{"formula": "hexagonal La2O3", "xc": "PBEsol", "electron polaron level depth from the polaron equations [eV]": 1.03, "maximum ionic displacement upon electron self-trapping [Å]": 0.08, "√⟨r²⟩ of the electron polaron wavefunction [Å]": 3.2, "stabilisation energy for electron self-trapping in the polaron-equation approach [eV]": 0.34, "energy of the self-trapped hole level above the valence band edge, obtained by solving the polaron equations [eV]": 1.22, "hole-polaron maximum atomic displacement Δτ_max [Å]": 0.09}